At the r2SCAN meta-GGA level, La$_2$Sn$_5$ [Cmmm] shows a bulk resistivity times mean free path along the axis where the product is largest of 43.1 ×10⁻¹⁶ Ω m². At the r2SCAN+rVV10 level, AgAlTeS [Cc] shows an average volume per atom of 25.2 Å^3/atom. According to r2SCAN+DMFT at 600 K with a fixed double counting, Mn$_3$Ni$_{24}$Ge$_5$ [Pm$\bar{3}$m] (double counting: fixed, kelvin: 600) has a DMFT magnetic-ion character of the band-edge states (lesser of the two edge values, 0 if there is no gap or a broad band defines it) of 0.00 %. At the r2SCAN meta-GGA level, Ti$_4$CAs$_2$P [P$\bar{3}$m1] shows a reflectance at 450 nm of 45 %, a reflectance at 550 nm of 49 %, a reflectance at 633 nm of 53 % and a reflectance at 650 nm of 54 %. According to r2SCAN+rVV10, CoGe(110) [C2/m] on top of SrSi$_6$N$_8$(110) [Imm2] has a shortest interfacial contact distance of 1.89 Å. At the r2SCAN+U level, the (110) surface of BiNi2BP2O10 [P21/m] shows a surface formation energy of 0.63 J/m2. According to r2SCAN + spin-orbit coupling, CaRhIn4 [Pmma] (remark: The undoped crystal's own electrons and holes change the coefficient by 10 μV/K or more up to 10²¹ per cm³ at 300 K, up to 10²¹ at 600 K and up to 10²¹ at 900 K, and the second set's often at heavier doping and lower temperature too. Those values, of which some even have their sign reversed, hang on the overlap, and on giving electrons and holes the same relaxation time. HSE06 gives these bands no gap) has an undoped electrical conductivity over relaxation time along the c axis at room temperature of 220 ×10¹⁸ per Ω m s, an undoped electrical conductivity over relaxation time along the c axis at 600 K of 210 ×10¹⁸ per Ω m s and an undoped electrical conductivity over relaxation time along the c axis at 900 K of 210 ×10¹⁸ per Ω m s. At the GGA-PBEsol level, NaGaO$_2$ [R$\bar{3}$m] (+2% isotropic strain within the (0001) plane) shows a lowest ω$_{opt}$(Γ) (< 0 if imaginary) of 163.6 1/cm, an average ε$_∞$ of 3.655, a zero-frequency electronic refractive index (directional average) of 1.912 and a birefringence n$_∥$ − n$_⊥$ relative to the optic axis of -0.217.